Simulation summary

When RaCu2O2 in I4_1/amd is calculated with r2SCAN, the magnetic moment per atom is 0.00 Bohr magnetons per atom.
When Cu2Sn2Cl7 in C2/m is calculated with r2SCAN+rVV10, the computed min. direct gap is 0.24 eV and the computed band gap in the presence of spin-orbit coupling is 0.22 eV.
We ran r2SCAN+rVV10 on Sr5Sb2OS in P4/mmm (remark: has imaginary modes) and found that its most imaginary phonon frequency is -56 cm^-1, its maximum phonon wavenumber is 443 cm^-1 and its highest zone-center longitudinal optical phonon frequency is 377 cm^-1.
We ran r2SCAN shifted to the HSE06 gap on Na2Te2O5 in C2/c and found that its index of refraction along b at a wavelength of 589 nm is 1.92, its refractive index at 16° from [001] at a wavelength of 589 nm is 1.95 and its index of refraction at 28° to the a-axis for a wavelength of 589 nm is 2.10.